Simulation summary

With rev-vdW-DF2, we obtain for SrNa<sub>2</sub>SiS<sub>3</sub>Se (space group P1) (at the lattice parameters of SrAg<sub>2</sub>SiS<sub>3</sub>Se) a computed lowest direct band-gap energy E<sub>dir</sub> of 2.414 eV.